Calculated properties

With r2SCAN, we obtain for Sc2MnGeSi (space group C2/m) an electronic DOS at the Fermi energy of 0.35 per eV per atom.